First-principles data

Ba₈AgGe₂ (space group C2/m) | r²SCAN | ρλ product along the least favorable axis 113 ×10⁻¹⁶ Ω m² | current spin polarization 21 %